{"compound": "Sc₄Co₃Zn", "space_group": "P4/mmm, tetragonal", "method": "r²SCAN", "local magnetic moment on Sc [μ_B]": -0.28, "local magnetic moment on Zn [μ_B]": -0.07}
{"compound": "BN", "system": "diffusion of interstitial vanadium, hexagonal, 2+ charge state, unpaired electrons: 3", "method": "r²SCAN", "remark": "this method missed its lab check", "hopping barrier within the (0 0 1) plane [eV]": 1.50}
{"compound": "MnCu₆Ge₂", "space_group": "C2/m, monoclinic", "method": "r²SCAN", "magnetization M [μ_B/atom]": 0.00}
{"compound": "Mg₃HgS₄", "space_group": "P-43m, cubic", "method": "r²SCAN", "bulk modulus [GPa]": 59}
{"compound": "Bi2Mg16Cd7Te23", "space_group": "P1", "system": "(010) surface", "method": "r²SCAN", "surface formation energy [J/m²]": 0.28}
{"compound": "LaMg2Zn2Ga2", "space_group": "R-3m", "method": "r²SCAN", "closest Zn–Ga contact distance [angstrom]": 2.54, "closest Mg–Zn contact distance [angstrom]": 2.89, "closest La–Ga contact distance [angstrom]": 3.30}
{"compound": "Rh₂TaIn", "space_group": "I4/mmm, tetragonal", "method": "r²SCAN", "unscreened intraband plasma energy [eV]": 3.00, "minimum unscreened ħω_p over polarizations [eV]": 2.17, "energy of the lowest plasmon mode [eV]": 15.35, "αs (opaque sample) [%]": 48, "daylight transmittance of a 10 nm film [%]": 17, "hyperbolic bandwidth [eV]": 0.00}
{"compound": "MgCdSe₂", "space_group": "P3m1, trigonal", "system": "vanadium substitutional on Mg", "method": "HSE06", "(+1/0) charge transition level above the VBM [eV]": 1.28, "donor ionization energy (+1/0) [eV]": 1.08}
{"compound": "W₅Al", "space_group": "Cmmm, orthorhombic", "method": "r²SCAN", "W 5d PDOS per atom integrated over occupied states": 5.0, "centroid of the occupied W 5d PDOS (EF = 0) [eV]": -2.80, "Al 3p PDOS per atom integrated over occupied states": 2.4, "centroid of the occupied Al 3p PDOS (EF = 0) [eV]": -3.61}
{"compound": "TaNi₁₂Ge₃", "space_group": "P4/mmm, tetragonal", "method": "r²SCAN", "closest Ni–Ge contact distance [angstrom]": 2.47, "nearest-neighbour spacing d(Ni–Ni) [angstrom]": 2.50, "closest Ta–Ni contact distance [angstrom]": 2.52}
{"compound": "Sc₄SiSb", "space_group": "C2/c, monoclinic", "method": "r²SCAN", "atomic volume [Å^3/atom]": 21.8}
{"compound": "GdMnO3", "space_group": "Pnma", "method": "PBE+D3", "magnetization M [μ_B/atom]": 0.60}
{"compound": "PuOs₃B₂", "space_group": "P6/mmm, hexagonal", "method": "r²SCAN", "average Bader volume per Pu atom [Å³]": 17.6, "average Bader volume per Os atom [Å³]": 16.0, "average Bader volume per B atom [Å³]": 7.1}
{"compound": "InClBr2", "space_group": "Cm", "method": "HSE06+D3", "average distance from Cl to its 2 nearest neighbors [angstrom]": 2.551}
{"compound": "BaB₂S₄", "space_group": "Cc, monoclinic", "method": "r²SCAN", "electron Fröhlich parameter αe": 3.18, "electron-polaron binding energy Eb [meV]": 74, "polaron effective mass m*p (electron) [m_e]": 2.4, "average energy of the polar longitudinal-optic modes [meV]": 22}
{"compound": "Y₄PdAl", "space_group": "F-43m, cubic", "method": "r²SCAN", "Pd-4d N(EF) per eV per Pd atom": 0.14, "Al-3p N(EF) per eV per Al atom": 0.37}